When VFe2B2 [Cmmm] is calculated with r²SCAN, the net moment per formula unit is 0.00 μB.